Calculated properties

According to r²SCAN+rVV10, La₂Pd₂O₅(110) on SrCu₂O₂(100) has a W_sep of 1.71 J m-2, a shortest film–substrate distance of 2.07 angstrom and an interfacial dipole of -0.511 eV.
According to r2SCAN meta-GGA, Ca₂PtIn₆ in P3̄m1, No. 164 has a σ_abs/V for a small spherical nanoparticle in water at λ = 400–700 nm of 18 μm²/μm³ and a σ_abs/V for a small spherical nanoparticle in water at λ = 700–1350 nm of 3.3 μm²/μm³.
According to r²SCAN+rVV10, ordered W₀.₅Mo₀.₅Te₁.₇₅Se₀.₂₅ in Pm, No. 6 has an electron effective mass of 0.88 m0.
According to r²SCAN and HSE06, CaSmCuO₃Cl in P4/nmm, No. 129 has an ω_LO,max of 654 cm-1.
At the r2SCAN meta-GGA level, sodium tetrachloropalladate in P4/ncc, No. 130 shows a modulus of rigidity of 8.8 GPa, an elastic modulus of 22.8 GPa, a Poisson's ratio (μ) of 0.30, a density of 2.85 g/cm³, an incompressibility K of 19.3 GPa and a universal anisotropy factor A_U of 0.60.
According to r²SCAN + SOC, holes in Ba4SrTe5 in R-3m has a Seebeck coefficient (1e+18 cm⁻³ doping, 600 K) of 563 μV K⁻¹, a Seebeck coefficient (1e+19 cm⁻³ doping, 600 K) of 365 μV K⁻¹, a Seebeck coefficient (1e+20 cm⁻³ doping, 600 K) of 177 μV K⁻¹ and a Seebeck coefficient (1e+21 cm⁻³ doping, 600 K) of 77 μV K⁻¹.
According to r²SCAN + SOC, holes in Sr6TeSe5 in C2/m has a Seebeck coefficient (1e+18 cm⁻³ doping, 300 K) of 501 μV K⁻¹, a Seebeck coefficient (1e+19 cm⁻³ doping, 300 K) of 306 μV K⁻¹, a Seebeck coefficient (1e+20 cm⁻³ doping, 300 K) of 132 μV K⁻¹ and a Seebeck coefficient (1e+21 cm⁻³ doping, 300 K) of 37 μV K⁻¹.
According to r²SCAN+rVV10 shifted to the HSE06 gap, C₂₂H₁₆N₂O₂ in P1̄, No. 2 has a principal refractive index at 589 nm (28° from a) of 1.62, a refractive index n for 589 nm light polarised at 33° to the c axis of 2.61 and a n(589 nm) at 22° from the b axis of 3.32.
At the LAK level, HfPdAgAl in F-43m shows a calculated band gap of 0.0 eV.
At the r2SCAN meta-GGA level, TiVN in P2₁/c, No. 14 shows an ε_2^inter(3 eV) of 17 and an ε_2^inter(5 eV) of 8.1.
At the rev-vdW-DF2 level, an ultrathin sheet of arsenic selenide in C2/m, No. 12 (1L) shows a conduction band minimum below the vacuum level of 4.6 eV.
At the HSE06 hybrid DFT level, BaAcPuO₆ in P3̄1c, No. 163 shows a calculated direct band gap of 3.18 eV.
At the r²SCAN shifted to the HSE06 gap level, GdMoO₄Cl in C2/m, No. 12 shows a direct absorption onset at α = 1 μm⁻¹ of 4.50 eV, a calculated excess of the optical onset over the energy gap of 0.58 eV, a direct absorption onset at α = 10 μm⁻¹ of 5.07 eV, a linear absorption coefficient (direct transitions, 589 nm) of 0.00 per μm and a photovoltaic efficiency limit of a 0.5 μm film from direct optical transitions of 0.0 %.
According to r²SCAN+rVV10, ordered Ba₀.₅Ca₀.₅AuSb in P3̄m1, No. 164 has a NN Au–Sb separation of 2.73 angstrom, a NN Ca–Au separation of 3.26 angstrom and a NN Ba–Sb separation of 3.55 angstrom.
According to r2SCAN meta-GGA, the (100) facet of tantala in Pmmn, No. 59 (top layer Ta₂O₅, then Ta₂O₅) has a γ_surf of 0.9 J m-2.
At the r²SCAN with HSE06 band edges level, gallium phosphide (110) with a VNi₂Ga overlayer (remark: this method failed its lab check) shows a Schottky barrier Φ_n of 1.20 eV and a Schottky barrier Φ_p of 1.03 eV.
According to r²SCAN+rVV10, amorphous 24.6Al₂O₃·43.5BaO·20.3La₂O₃·11.6SiO₂ (remark: a learned potential made the glass) has a density of 4.867 g/cm³, a Young's modulus E of 64.5 GPa, a mean cation coordination number of 5.65, a bond length averaged over all bonds of 2.378 angstrom and an energy of formation of -3.36 eV atom⁻¹.
At the r2SCAN meta-GGA level, CoRu/hafnium oxide (remark: a learned potential made the glass; this method failed a lab check: effective work function on HfO₂) shows an eWF of 4.40 eV.
At the r²SCAN + SOC level, Fe5Ir4 in I4/mmm shows a magnetocrystalline anisotropy energy per unit volume of 15.1 MJ/m³ and a magnetic anisotropy energy (MAE) of 2.2 meV per magnetic atom.
According to r²SCAN+rVV10, amorphous 48.1In₂O₃·51.9SnO₂ (remark: a learned potential made the glass) has a harmonic c_V at 500 K of 0.422 kJ/(kg K) and a harmonic c_V at 600 K of 0.435 kJ/(kg K).
According to DFT (PBEsol), La2Br4ICl in Amm2 (at 2 GPa) has an atomic volume of 29 Å³ per atom.
According to r²SCAN+U, TlMnVF₆ in C2, No. 5 has a net spin moment of 0.8 Bohr magnetons per atom.
According to r²SCAN+rVV10, PdTe₅ in P2/m, No. 10 has an elastic stiffness constant C44 of 19.4 GPa, an elastic stiffness constant C55 of 32.0 GPa, an elastic stiffness constant C66 of 27.2 GPa, an elastic stiffness constant C15 of -9.4 GPa, an elastic stiffness constant C25 of -26.7 GPa and an elastic stiffness constant C35 of -4.1 GPa.
According to r²SCAN+rVV10 with HSE06 band edges, Pnma La2TiO5(001) on Pnnm InS(100) has a valence band lineup (film measured from the substrate) of -0.64 eV and a conduction band lineup (film measured from the substrate) of 2.57 eV.